K4PaPu3S8 (No. 166); r²SCAN+rVV10; states at the Fermi level per eV per atom of its element (Pa 6d): 0.20; states at the Fermi level per eV per atom of its element (Pa 5f): 1.05; states at the Fermi level per eV per atom of its element (Pu 6d): 0.26; states at the Fermi level per eV per atom of its element (Pu 5f): 2.63; states at the Fermi level per eV per atom of its element (S 3p): 0.021
CuP4N7 (No. 31), holes; HSE06 + spin-orbit coupling; Seebeck coefficient at 600 K (doping 1e+18 per cm³): 767 μV/K; Seebeck coefficient at 600 K (doping 1e+19 per cm³): 568 μV/K; Seebeck coefficient at 600 K (doping 1e+20 per cm³): 370 μV/K; Seebeck coefficient at 600 K (doping 1e+21 per cm³): 170 μV/K